First-principles data

## Sn4AsSe7 (space group Cm)
r2SCAN+rVV10 results
mean Bader charge on tin atoms: 1.09 e
mean Bader charge on arsenic atoms: 0.58 e
mean Bader charge on selenium atoms: -0.71 e

## AuSr (space group Pnma)
r2SCAN meta-GGA results
mean Bader charge on strontium atoms: 1.35 e
mean Bader charge on gold atoms: -1.35 e

## Tl2CS3 (space group C2/c)
r2SCAN+rVV10 results
mean Bader charge on thallium atoms: 0.62 e
mean Bader charge on carbon atoms: -0.59 e
mean Bader charge on sulfur atoms: -0.22 e

## BaAl2Si2 (space group Cmcm)
r2SCAN meta-GGA results
mean Bader charge on barium atoms: 1.27 e
mean Bader charge on aluminum atoms: 1.08 e
mean Bader charge on silicon atoms: -1.71 e

## AuCs3S2 (space group R-3c)
r2SCAN+rVV10 results
mean Bader charge on cesium atoms: 0.78 e
mean Bader charge on gold atoms: -0.17 e
mean Bader charge on sulfur atoms: -1.09 e

## Pt2PdY4 (space group R-3m)
r2SCAN meta-GGA results
mean Bader charge on yttrium atoms: 1.64 e
mean Bader charge on palladium atoms: -1.48 e
mean Bader charge on platinum atoms: -2.53 e

## NiFe2V3P6O24 (space group P1)
r2SCAN+U results
mean Bader charge on nickel atoms: 1.47 e
mean Bader charge on iron atoms: 1.59 e
mean Bader charge on vanadium atoms: 2.32 e
mean Bader charge on phosphorus atoms: 3.90 e
mean Bader charge on oxygen atoms: -1.46 e

## ordered Ba0.2Sr0.8MoO3 (space group P4/mmm)
r2SCAN+U results
mean Bader charge on barium atoms: 1.57 e
mean Bader charge on strontium atoms: 1.64 e
mean Bader charge on molybdenum atoms: 2.31 e
mean Bader charge on oxygen atoms: -1.31 e

## copper indium sulfide (space group R3m)
r2SCAN meta-GGA results
mean Bader charge on copper atoms: 0.52 e
mean Bader charge on indium atoms: 1.26 e
mean Bader charge on sulfur atoms: -0.89 e

## SrNiSn (space group P4/nmm)
r2SCAN meta-GGA results
mean Bader charge on strontium atoms: 1.31 e
mean Bader charge on nickel atoms: -0.51 e
mean Bader charge on tin atoms: -0.80 e

## ULiI4 (space group C2/m)
r2SCAN+rVV10 results
mean Bader charge on lithium atoms: 0.91 e
mean Bader charge on uranium atoms: 1.84 e
mean Bader charge on iodine atoms: -0.69 e

## Y2AgAu3 (space group P4mm)
r2SCAN meta-GGA results
mean Bader charge on yttrium atoms: 1.78 e
mean Bader charge on silver atoms: -0.50 e
mean Bader charge on gold atoms: -1.02 e

## AuPdBa2P2 (space group P-6m2)
r2SCAN+rVV10 results
mean Bader charge on barium atoms: 1.33 e
mean Bader charge on palladium atoms: -0.46 e
mean Bader charge on gold atoms: -0.53 e
mean Bader charge on phosphorus atoms: -0.83 e

## GaCuTi2 (space group P4/mmm)
r2SCAN meta-GGA results
mean Bader charge on titanium atoms: 1.08 e
mean Bader charge on copper atoms: -1.15 e
mean Bader charge on gallium atoms: -1.01 e

## ScTiS (space group P4/nmm)
r2SCAN meta-GGA results
mean Bader charge on scandium atoms: 1.56 e
mean Bader charge on titanium atoms: -0.07 e
mean Bader charge on sulfur atoms: -1.49 e

## Ga2Ir2CoFeTi2 (space group P-4m2)
r2SCAN meta-GGA results
mean Bader charge on titanium atoms: 1.49 e
mean Bader charge on iron atoms: -0.18 e
mean Bader charge on cobalt atoms: -0.19 e
mean Bader charge on iridium atoms: -1.71 e
mean Bader charge on gallium atoms: 0.40 e

## Cu6CoSnS8 (space group F-43m)
r2SCAN meta-GGA results
mean Bader charge on copper atoms: 0.62 e
mean Bader charge on cobalt atoms: 0.90 e
mean Bader charge on tin atoms: 1.56 e
mean Bader charge on sulfur atoms: -0.77 e

## MnZr6Te2 (space group P-62m)
r2SCAN meta-GGA results
mean Bader charge on zirconium atoms: 0.87 e
mean Bader charge on manganese atoms: -1.84 e
mean Bader charge on tellurium atoms: -1.70 e

## AlPdNiZr (space group P-3m1)
r2SCAN meta-GGA results
mean Bader charge on zirconium atoms: 1.69 e
mean Bader charge on nickel atoms: -1.55 e
mean Bader charge on palladium atoms: -1.72 e
mean Bader charge on aluminum atoms: 1.58 e

## BiRuO4 (space group P21/c)
r2SCAN meta-GGA results
mean Bader charge on bismuth atoms: 2.08 e
mean Bader charge on ruthenium atoms: 2.12 e
mean Bader charge on oxygen atoms: -1.05 e

## Zn5Cu7Ba (space group Imm2)
r2SCAN meta-GGA results
mean Bader charge on barium atoms: 1.19 e
mean Bader charge on copper atoms: -0.15 e
mean Bader charge on zinc atoms: -0.03 e

## NiSrC2 (space group Amm2)
r2SCAN meta-GGA results
mean Bader charge on strontium atoms: 1.45 e
mean Bader charge on nickel atoms: 0.18 e
mean Bader charge on carbon atoms: -0.82 e

## lutetium oxysulfide (space group P-3m1)
r2SCAN meta-GGA results
mean Bader charge on lutetium atoms: 2.13 e
mean Bader charge on oxygen atoms: -1.42 e
mean Bader charge on sulfur atoms: -1.41 e

## Li2NaBP2O8 (space group P-1)
r2SCAN meta-GGA results
mean Bader charge on sodium atoms: 0.90 e
mean Bader charge on lithium atoms: 0.91 e
mean Bader charge on boron atoms: 2.46 e
mean Bader charge on phosphorus atoms: 3.89 e
mean Bader charge on oxygen atoms: -1.62 e